DFT results

monoclinic Zn₂MgO₃ (Cc, No. 9), p-type conduction / HSE06+SOC / (PF/τ)_max (300 K) 24 ×10¹⁰ W/(m K² s) / (PF/τ)_max (600 K) 52 ×10¹⁰ W/(m K² s) / (PF/τ)_max (900 K) 68 ×10¹⁰ W/(m K² s)
orthorhombic NiTa₂S₅ (Cmcm, No. 63), p-type conduction / r2SCAN+SOC (remark: The undoped crystal's own electrons and holes change the coefficient by 10 μV/K or more up to 10²⁰ per cm³ at 300 K, up to 10²⁰ at 600 K and up to 10²¹ at 900 K, and the second set's often at heavier doping and lower temperature too. Those values, of which some even have their sign reversed, hang on the gap, and on giving electrons and holes the same relaxation time. r2SCAN usually makes a gap too narrow. HSE06 gives these bands a gap of 0.46 eV) / (PF/τ)_max (300 K) 5.7 ×10¹⁰ W/(m K² s) / (PF/τ)_max (600 K) 4.5 ×10¹⁰ W/(m K² s)
Sr4SnSe5 (I4), electrons / r2SCAN+SOC / (PF/τ)_max (300 K) 52 ×10¹⁰ W/(m K² s) / (PF/τ)_max (600 K) 80 ×10¹⁰ W/(m K² s) / (PF/τ)_max (900 K) 100 ×10¹⁰ W/(m K² s)
cubic Nb₂Ca₂O₇ (Fd3̄m, No. 227), conduction-band electrons / r2SCAN+SOC / (PF/τ)_max (300 K) 6.4 ×10¹⁰ W/(m K² s) / (PF/τ)_max (600 K) 19 ×10¹⁰ W/(m K² s) / (PF/τ)_max (900 K) 29 ×10¹⁰ W/(m K² s)
orthorhombic ZnNa₂Ge (Cmcm, No. 63), p-type conduction / HSE06+SOC / (PF/τ)_max (300 K) 2.2 ×10¹⁰ W/(m K² s) / (PF/τ)_max (600 K) 10 ×10¹⁰ W/(m K² s) / (PF/τ)_max (900 K) 25 ×10¹⁰ W/(m K² s)
tetragonal CdHg₂MgTe₄ (I4̄2m, No. 121), conduction-band electrons / r2SCAN+SOC (remark: The undoped crystal's own electrons and holes change the coefficient by 10 μV/K or more up to 10¹⁸ per cm³ at 900 K, and the second set's often at heavier doping and lower temperature too. Those values hang on the gap, and on giving electrons and holes the same relaxation time. r2SCAN usually makes a gap too narrow. HSE06 gives these bands a gap of 0.85 eV) / (PF/τ)_max (300 K) 0.94 ×10¹⁰ W/(m K² s) / (PF/τ)_max (600 K) 4.2 ×10¹⁰ W/(m K² s) / (PF/τ)_max (900 K) 11 ×10¹⁰ W/(m K² s)
orthorhombic Sn₃TiO₈ (Immm, No. 71), conduction-band electrons / r2SCAN+SOC / maximum PF/τ at 300 K with a Seebeck coefficient of at least 100 μV/K in magnitude 8.6 ×10¹⁰ W/(m K² s)
cubic Ir₃Ge₇ (Im3̄m, No. 229), p-type conduction / r2SCAN+SOC (remark: The undoped crystal's own electrons and holes change the coefficient by 10 μV/K or more up to 10²¹ per cm³ at 300 K, up to 10²¹ at 600 K and up to 10²¹ at 900 K, and the second set's often at heavier doping and lower temperature too. Those values hang on the overlap, and on giving electrons and holes the same relaxation time. HSE06 gives these bands no gap) / (PF/τ)_max (300 K) 7.3 ×10¹⁰ W/(m K² s) / (PF/τ)_max (600 K) 12 ×10¹⁰ W/(m K² s) / (PF/τ)_max (900 K) 12 ×10¹⁰ W/(m K² s)